Simulation summary

1. Ru3PtNi2 (space group Pmma), (100) surface, 3.7 Å film: SOGGA work function 5.10 eV
2. tetragonal NdAu2Ge2 (space group #139), (001) face, terminated by half a plane of Au, with Ge beneath: r2SCAN work function 4.51 eV
3. TaWSi, (010)-oriented slab, approximately 9 Å in thickness, {100}-oriented in the parent tetragonal frame, zirconium in place of the outermost tantalum: r2SCAN work function 3.36 eV
4. Co3Si (space group P63/mmc), (10-11) surface, ending in 2 Co over CoSi: r2SCAN work function 4.35 eV